According to HSE06 hybrid DFT, LuTeCl [Pmmn] has a calculated layer band gap of 1.89 eV. At the DFT-LDA level, a sheet of PdGeS$_{3}$ [Cmc2$_{1}$] (1L) shows a calculated smallest direct gap of 1.105 eV. According to r2SCAN meta-GGA, monoclinic hafnium molybdate (110) [C2/c] has a surface energy of 0.56 J/m2. At the r2SCAN meta-GGA level, rock salt calcia shows a bulk modulus of 117 GPa. When it is measured, the bulk modulus is 105.9 GPa (rocksalt). At the r2SCAN meta-GGA level, a random alloy of Cu$_{0.746}$Ir$_{0.254}$ [Fm$\bar{3}$m] shows a mixing energy of 69.1 meV/atom, an interaction parameter of 0.365 eV per shared site, a density of 12.95 g/cm³ and a volume above Vegard's law of 1.9 %. According to HSE06 hybrid DFT, TaNi2Se2 [Pnma] has a calculated band gap of 0.00 eV. At the r2SCAN shifted to the HSE06 gap level, AuBiSr$_{2}$O$_{6}$ [C2/m] shows a refractive index at 589 nm (at 17° from a) of 2.09, a refractive index at 589 nm (along b) of 2.28 and a refractive index at 589 nm (at 39° from c) of 2.38. At the r2SCAN meta-GGA level, the (0001) surface of NiPd3O8 [R-3m] (no spin) (remark: may be polar) shows a surface energy of 1.64 J/m2. According to r2SCAN meta-GGA, GaMn$_{4}$Mo [F$\bar{4}$3m] has an interband ε2 (3 eV) of 21 and an interband ε2 (5 eV) of 11. At the r2SCAN+rVV10 level, Hg$_{2}$BrCl [I4mm] shows a mean electron effective mass of 0.46 m_e. At the r2SCAN+D4 level, GeSiTe$_{3}$ [P$\bar{3}$1m] shows a net magnetic moment of 0.00 μB/atom. According to r2SCAN meta-GGA, Al$_{4}$FeLu$_{2}$Ge$_{2}$ [I4/mmm] has a plasma frequency of 2.53 eV, a rms Fermi velocity of 3.36 ×10⁵ m/s, a resistivity times mean free path of 28.3 ×10⁻¹⁶ Ω m², a lowest plasma frequency of 2.38 eV, a highest plasma frequency of 2.59 eV and a resistivity times mean free path along best axis of 28.0 ×10⁻¹⁶ Ω m².